| formula | theory | p-type Fermi-level pinning energy relative to the valence band maximum [eV] | n-type pinning energy below the conduction band minimum [eV] |
|---|---|---|---|
| open-framework elemental silicon (Si24) | r2SCAN with HSE06 band edges | -1.21 | -1.15 |